{"formula": "B4Co5Y2", "sg": "#69", "xc": "r2SCAN+DMFT at 600 K with a fixed double counting, paramagnetic, from the conductivity under 0.5 eV", "DMFT plasma frequency from the optical conductivity below 0.5 eV [eV]": 3.28}
{"formula": "Al4Fe3Mn", "sg": "#123", "xc": "r2SCAN+DMFT at 600 K with a fixed double counting, paramagnetic, from the conductivity under 0.5 eV", "DMFT plasma frequency from the optical conductivity below 0.5 eV [eV]": 4.25}